DFT results

Task: estimate the perturbation theory (r²SCAN) result for CdSiSb2 in I-42d.
Answer: clamped-ion permittivity ε_∞ used for AMSET transport calculations 14.6

Task: estimate the perturbation theory (r²SCAN) result for Be₅Te₃Se₂ in I4̄m2.
Answer: clamped-ion permittivity ε_∞ used for AMSET transport calculations 6.4